## Fe2Pd9Sn in P4/mmm
r2SCAN results
distance to the convex hull: 17 meV atom⁻¹
cohesive energy of the solid: 4.38 eV atom⁻¹
electronic density of states at the Fermi level N(EF): 0.46 per eV per atom
bare electronic specific heat coefficient γ: 12.8 mJ/(mol K²)
D_calc: 11 g/cm³
DFT+SOC formation energy: -0.252 eV atom⁻¹

## LaMnO3 in Pm-3m
r²SCAN+U results
distance to the convex hull: 50 meV atom⁻¹
electronic density of states at the Fermi level N(EF): 0.10 per eV per atom
bare electronic specific heat coefficient γ: 1.15 mJ/(mol K²)
D_calc: 6.73 g/cm³
observed: LaMnO3 (orthorhombic perovskite, Pnma): density = 6.57 g/cm³ (0.02% Mn4+, from lattice constants)

## Sc4Pd2InGa in No. 166
r2SCAN results
distance to the convex hull: 57 meV atom⁻¹
cohesive energy of the solid: 4.42 eV atom⁻¹
electronic density of states at the Fermi level N(EF): 0.63 per eV per atom
bare electronic specific heat coefficient γ: 11.92 mJ/(mol K²)
D_calc: 6.22 g/cm³

## Hf2Sn in No. 65
r2SCAN results
distance to the convex hull: 60 meV atom⁻¹
cohesive energy of the solid: 5.65 eV atom⁻¹
electronic density of states at the Fermi level N(EF): 0.55 per eV per atom
bare electronic specific heat coefficient γ: 3.90 mJ/(mol K²)
D_calc: 12.24 g/cm³
DFT+SOC formation energy: -0.325 eV atom⁻¹

## Zr2TiNiPd3As4 in No. 6
r2SCAN results
distance to the convex hull: 50 meV atom⁻¹
cohesive energy of the solid: 4.87 eV atom⁻¹
electronic density of states at the Fermi level N(EF): 0.14 per eV per atom
bare electronic specific heat coefficient γ: 3.6 mJ/(mol K²)
D_calc: 7.91 g/cm³

## SrMnAgP in No. 129
r2SCAN results
distance to the convex hull: 67 meV atom⁻¹
cohesive energy of the solid: 3.50 eV atom⁻¹
electronic density of states at the Fermi level N(EF): 0.36 per eV per atom
bare electronic specific heat coefficient γ: 3.36 mJ/(mol K²)
D_calc: 5.30 g/cm³

## CsNi(CO3)2 in No. 15
r²SCAN+U results
distance to the convex hull: 105 meV atom⁻¹
electronic density of states at the Fermi level N(EF): 0.33 per eV per atom
bare electronic specific heat coefficient γ: 7.9 mJ/(mol K²)
D_calc: 3.81 g/cm³

## LaNiAl4 in Pmma
r2SCAN results
distance to the convex hull: 79 meV atom⁻¹
cohesive energy of the solid: 4.33 eV atom⁻¹
electronic density of states at the Fermi level N(EF): 0.60 per eV per atom
bare electronic specific heat coefficient γ: 8.52 mJ/(mol K²)
D_calc: 4.61 g/cm³

## K4Cu3PdF12 in No. 229
r2SCAN results
distance to the convex hull: 17 meV atom⁻¹
cohesive energy of the solid: 3.79 eV atom⁻¹
electronic density of states at the Fermi level N(EF): 0.16 per eV per atom
bare electronic specific heat coefficient γ: 7.6 mJ/(mol K²)
D_calc: 4.19 g/cm³

## CaY3Se4 in I4/mmm
r2SCAN results
distance to the convex hull: 14 meV atom⁻¹
cohesive energy of the solid: 5.14 eV atom⁻¹
electronic density of states at the Fermi level N(EF): 0.38 per eV per atom
bare electronic specific heat coefficient γ: 7.20 mJ/(mol K²)
D_calc: 5.34 g/cm³

## Sc4Ir2ZnGa in No. 166
r2SCAN results
distance to the convex hull: 27 meV atom⁻¹
cohesive energy of the solid: 5.16 eV atom⁻¹
electronic density of states at the Fermi level N(EF): 0.43 per eV per atom
bare electronic specific heat coefficient γ: 8.08 mJ/(mol K²)
D_calc: 8.33 g/cm³
DFT+SOC formation energy: -0.824 eV atom⁻¹

## Y2ZnAl2 in No. 71
r2SCAN results
distance to the convex hull: 81 meV atom⁻¹
cohesive energy of the solid: 3.80 eV atom⁻¹
electronic density of states at the Fermi level N(EF): 0.63 per eV per atom
bare electronic specific heat coefficient γ: 7.40 mJ/(mol K²)
D_calc: 4.44 g/cm³

## SrAu4Ge3 in No. 123
r2SCAN results
distance to the convex hull: 64 meV atom⁻¹
cohesive energy of the solid: 3.68 eV atom⁻¹
electronic density of states at the Fermi level N(EF): 0.34 per eV per atom
bare electronic specific heat coefficient γ: 6.40 mJ/(mol K²)
D_calc: 10.93 g/cm³
DFT+SOC formation energy: -0.295 eV atom⁻¹

## TiBi in P4/nmm
r²SCAN+rVV10 results
distance to the convex hull: 37 meV atom⁻¹
cohesive energy of the solid: 3.96 eV atom⁻¹
electronic density of states at the Fermi level N(EF): 0.67 per eV per atom
bare electronic specific heat coefficient γ: 3.18 mJ/(mol K²)
D_calc: 8.80 g/cm³
DFT+SOC formation energy: -0.204 eV atom⁻¹

## HfFeB3 in No. 63
r2SCAN results
distance to the convex hull: 102 meV atom⁻¹
cohesive energy of the solid: 6.57 eV atom⁻¹
electronic density of states at the Fermi level N(EF): 0.21 per eV per atom
bare electronic specific heat coefficient γ: 2.40 mJ/(mol K²)
D_calc: 9.49 g/cm³
DFT+SOC formation energy: -0.646 eV atom⁻¹

## VPd3 in I4/mmm
r2SCAN results
distance to the convex hull: 0.0 meV atom⁻¹
cohesive energy of the solid: 4.52 eV atom⁻¹
electronic density of states at the Fermi level N(EF): 0.98 per eV per atom
bare electronic specific heat coefficient γ: 9.28 mJ/(mol K²)
D_calc: 10.55 g/cm³

## LaTh3Se4 in Cmmm
r²SCAN+rVV10 results
distance to the convex hull: 14 meV atom⁻¹
cohesive energy of the solid: 6.13 eV atom⁻¹
electronic density of states at the Fermi level N(EF): 0.61 per eV per atom
bare electronic specific heat coefficient γ: 11.44 mJ/(mol K²)
D_calc: 9.05 g/cm³
DFT+SOC formation energy: -1.855 eV atom⁻¹

## NdNiAl4 in Cmcm
r2SCAN results
distance to the convex hull: 5 meV atom⁻¹
electronic density of states at the Fermi level N(EF): 0.33 per eV per atom
bare electronic specific heat coefficient γ: 4.62 mJ/(mol K²)
D_calc: 4.85 g/cm³

## Sr4Hf3IrO12 in P-1
r2SCAN results
distance to the convex hull: 10 meV atom⁻¹
cohesive energy of the solid: 6.56 eV atom⁻¹
electronic density of states at the Fermi level N(EF): 0.09 per eV per atom
bare electronic specific heat coefficient γ: 4.0 mJ/(mol K²)
D_calc: 7.93 g/cm³
DFT+SOC formation energy: -3.199 eV atom⁻¹

## TiMoAuAl in Pmmm
r2SCAN results
distance to the convex hull: 37 meV atom⁻¹
cohesive energy of the solid: 4.74 eV atom⁻¹
electronic density of states at the Fermi level N(EF): 0.58 per eV per atom
bare electronic specific heat coefficient γ: 5.52 mJ/(mol K²)
D_calc: 9.81 g/cm³
DFT+SOC formation energy: -0.431 eV atom⁻¹

## YIrIn4 in No. 63
r2SCAN results
distance to the convex hull: 33 meV atom⁻¹
cohesive energy of the solid: 3.96 eV atom⁻¹
electronic density of states at the Fermi level N(EF): 0.34 per eV per atom
bare electronic specific heat coefficient γ: 4.80 mJ/(mol K²)
D_calc: 8.97 g/cm³
DFT+SOC formation energy: -0.489 eV atom⁻¹

## Fe13Co3 in No. 38
r2SCAN results
distance to the convex hull: 13 meV atom⁻¹
cohesive energy of the solid: 4.77 eV atom⁻¹
electronic density of states at the Fermi level N(EF): 0.45 per eV per atom
bare electronic specific heat coefficient γ: 16.8 mJ/(mol K²)
D_calc: 8.13 g/cm³

## U6Mn in No. 140
r2SCAN results
distance to the convex hull: 126 meV atom⁻¹
cohesive energy of the solid: 5.05 eV atom⁻¹
electronic density of states at the Fermi level N(EF): 1.88 per eV per atom
bare electronic specific heat coefficient γ: 31.01 mJ/(mol K²)
D_calc: 17.97 g/cm³
DFT+SOC formation energy: 0.061 eV atom⁻¹
observed: Sommerfeld coefficient = 98.7 mJ/(mol K²), density = 17.8 g/cm³

## YPd2As2 in No. 129
r2SCAN results
distance to the convex hull: 107 meV atom⁻¹
cohesive energy of the solid: 4.46 eV atom⁻¹
electronic density of states at the Fermi level N(EF): 0.60 per eV per atom
bare electronic specific heat coefficient γ: 7.05 mJ/(mol K²)
D_calc: 8.04 g/cm³